Computed values

At the rSCAN level, LiCo3Fe3Si2Ge2 in #160 (remark: another spin order may be lower) shows a total magnetic moment per formula unit of 7.42 μB.
According to r2SCAN meta-GGA, ZrMoSe4 in #12 (remark: another spin order may be lower) has a total magnetic moment per formula unit of 2.01 μB.